Calculated properties

| compound | symmetry | system | functional | remark | result |
|---|---|---|---|---|---|
| Sb6 Sn2 Sr5 | Pbam | - | r2SCAN+rVV10 | - | volume per atom 34 A^3/atom |
| Ag2MgSiTe4 | I-42m | Al on Mg's site, in the growth that favours it most | r2SCAN+rVV10 with HSE06 band edges | - | E_f(q = +1, EF = E_VBM) 0.10 eV; E_f(q = 0, EF = E_VBM) 1.32 eV; E_f(q = -3, EF = E_VBM) 6.25 eV |
| N4 Ti3 V1 | Cmmm | Mn_V, 1 in 4 | DFT (PBEsol) | - | DOS within ~0.4 eV of EF 0.508 states/eV per atom; spin polarization near the Fermi level 5.16 %; net spin magnetization integrated over the cell 2.38 μ_B; largest on-site spin moment 1.583 μ_B |
| Cr3 Ge1 N1 | P4̄2₁m | - | DFT (PBEsol) | - | density ρ 7.45 g/cm³; D(EF) 0.78 per eV per atom |
| Ag3 P1 S4 | Pmn2₁ | S 2p3/2 core level | hybrid DFT (HSE06) | - | core-level-to-VBM binding energy difference 161.14 eV |
| alpha-TiNI | Pmmn | Te on I's site, in equilibrium with the phases into which the crystal would decompose | r2SCAN+rVV10 with HSE06 band edges | further charges may be stable | defect formation energy at mid-gap 1.55 eV |
| Cs1 Mo1 O5 Rb2 | I4/mcm | - | r2SCAN+U | - | largest atomic magnetic moment 0.93 μ_B; magnetisation μ0M 0.00 T; energetic preference for ferromagnetism over the lowest-lying alternative ordering -11 meV per magnetic atom |
| C₁₁H₂₃Cl₂NSi₂Ti | P1̄ | - | hybrid DFT (HSE06) | - | theoretical min. direct gap 3.42 eV; theoretical band gap in the presence of spin-orbit coupling 3.39 eV |